Simulation summary

According to DFT (r2SCAN), Al1 Hf3 (space group P6₃/mmc) has a plasma frequency of 2.22 eV, a rms Fermi velocity of 2.71 ×10⁵ m/s, a resistivity times mean free path of 30.6 ×10⁻¹⁶ Ω m², a lowest plasma frequency of 1.82 eV, a highest plasma frequency of 2.85 eV and a resistivity times mean free path along best axis of 19.7 ×10⁻¹⁶ Ω m².